{"compound": "post-perovskite iron(III) oxide", "space_group": "Cmcm", "system": "+1.2% (010) biaxial strain", "method": "r2SCAN", "a-axis lattice constant [Å]": 2.867, "length of lattice vector b [Å]": 9.328, "unit-cell parameter c [Å]": 7.293, "ρ [g cm⁻³]": 5.438, "mean nearest-neighbour distance [Å]": 2.008, "minimum distance from O to its nearest neighbors [Å]": 2.000, "experiment": "unstrained Fe2O3 (hematite, R-3c): density 5.26 g/cm³ (from specific gravity)"}
{"compound": "U₃Fe₂C₅", "space_group": "I4/mmm", "method": "r2SCAN", "Fe-site V_zz [×10²¹ V/m²]": -0.25, "EFG asymmetry (Fe)": 0.00}
{"compound": "Nb₂PdAl", "space_group": "P4/mmm", "method": "r2SCAN", "real dielectric function ε_1(633 nm)": -7.4, "ε″(633 nm)": 19}
{"compound": "α-BaZn2As2", "space_group": "Pnma", "method": "r2SCAN", "Fröhlich polaron constant α of conduction electrons": 0.600, "polaronic binding energy of a conduction electron [meV]": 13, "electron polaron mass [mₑ]": 0.38, "hole–LO-phonon Fröhlich coupling α_h": 0.540, "hole polaron binding energy [meV]": 12, "effective LO phonon energy ħω_LO [meV]": 21}
{"compound": "LiMg₂Tl", "space_group": "Fm-3m", "system": "p-type carriers", "method": "r²SCAN with spin–orbit coupling", "remark": "The undoped crystal's own electrons and holes change the coefficient by 10 μV/K or more up to 10²¹ per cm³ at 300 K, up to 10²¹ at 600 K and up to 10²¹ at 900 K, and the second set's often at heavier doping and lower temperature too. Those values, of which some even have their sign reversed, hang on the overlap, and on giving electrons and holes the same relaxation time. r2SCAN can close a real gap. HSE06 gives these bands no gap", "maximum power factor per unit relaxation time (PF/τ) at 600 K [×10¹⁰ W/(m K² s)]": 0.0011}
{"compound": "In₀.₇₅Y₁.₂₅O₃", "space_group": "Ia-3", "system": "configurationally random alloy", "method": "HSE06", "bandgap calculated with spin–orbit coupling (SOC) [eV]": 4.17, "calculated lowest direct bandgap [eV]": 4.28, "calculated bowing parameter b of the energy gap [eV]": 1.71}
{"compound": "MgHg₂S₃", "space_group": "Cmc2₁", "method": "r²SCAN with spin–orbit coupling", "remark": "The undoped crystal's own electrons and holes change the coefficient by 10 μV/K or more up to 10¹⁸ per cm³ at 900 K, and the second set's often at heavier doping and lower temperature too. Those values hang on the gap, and on giving electrons and holes the same relaxation time. r2SCAN usually makes a gap too narrow. HSE06 gives these bands a gap of 1.74 eV", "relaxation-time-normalized electrical conductivity of the undoped crystal at 600 K [×10¹⁸ per Ω m s]": 7.1e-05, "relaxation-time-normalized electrical conductivity of the undoped crystal at 900 K [×10¹⁸ per Ω m s]": 0.0057}
{"compound": "InAlRuO₆", "space_group": "P-31c", "method": "r2SCAN", "fractional change in magnetic moment per fractional change in volume": 0.06, "bulk modulus B [GPa]": 177}